DFT results

We ran r2SCAN on Zr$_2$CuZn$_{16}$ (space group #160) and found that its imaginary part of the interband dielectric function at 3 eV is 25 and its imaginary part of the interband dielectric function at 5 eV is 7.3.